Simulation summary

1. Rb2PaPu2S6 in C2/m: r2SCAN+rVV10 convex hull distance ΔE_hull 26 meV atom⁻¹, E_coh per atom 5.06 eV atom⁻¹, D_calc 5.32 g/cc, formation energy per atom including spin-orbit coupling -1.935 eV atom⁻¹
2. Al3 N1 Zr3 in No. 227: r2SCAN bare plasma frequency ωpl 2.42 eV, √⟨v_F²⟩ 2.79 ×10⁵ m/s, figure of merit ρ0λ 25.6 ×10⁻¹⁶ Ω m²
3. Co1 Nb1 Ti3 in No. 12: r2SCAN mean net atomic charge of Ti from Bader analysis 0.83 e, mean net atomic charge of Nb from Bader analysis -0.93 e, mean net atomic charge of Co from Bader analysis -1.55 e
4. Ba2 Pa1 Rb3 S6 in No. 12: r2SCAN+rVV10 convex hull distance ΔE_hull 0.0 meV atom⁻¹, E_coh per atom 4.68 eV atom⁻¹, D_calc 4.15 g/cc, formation energy per atom including spin-orbit coupling -1.997 eV atom⁻¹
5. C in No. 227, Sn(C)–Be(C) complex: r2SCAN minimum energy found with respect to the nearest pair for charge -2 and defect–defect distance 2.52 Å -1.76 eV, minimum energy found with respect to the nearest pair for charge -2 and defect–defect distance 2.95 Å -1.71 eV, minimum energy found with respect to the nearest pair for charge -2 and defect–defect distance 3.56 Å -1.27 eV
6. F9 Mn2 Pb1 Rb3 in No. 164: r2SCAN+U ΔHf -2.91 eV atom⁻¹
7. B1 H1 Na2 O2 in No. 63: r2SCAN electron m* (∥ b) 0.67 m_e, effective mass of electrons along the crystallographic c axis 1.3 m_e, electron effective mass me* along the a direction 1.8 m_e
8. cubic SrTcO₃, double counting: following, bands: pbesol, kelvin: 600: PBEsol+DMFT at 600 K with no U on the anions relative DMFT spectral weight of the magnetic ions at the poorer gap edge (taken as 0 for no gap or a gap set by a wide band) 0.00 %
9. Fr2 O6 Pb3 in No. 12: r2SCAN ΔHf -1.14 eV atom⁻¹
10. Cd3 Mg1 S4 in No. 215, valence-band holes: r2SCAN + spin-orbit coupling S (900 K, doping 1e+18 cm⁻³) 778 uV/K, S (900 K, doping 1e+19 cm⁻³) 580 uV/K, S (900 K, doping 1e+20 cm⁻³) 382 uV/K, S (900 K, doping 1e+21 cm⁻³) 192 uV/K
11. Cl2 Gd1 H1 in No. 194: r2SCAN+rVV10 convex hull distance ΔE_hull 0.0 meV atom⁻¹, E_coh per atom 4.40 eV atom⁻¹, D_calc 4.75 g/cc
12. (201)-oriented Co1 Nb4 Si1 surface in No. 124, no spin: PBEsol surface formation energy 2.82 J m⁻²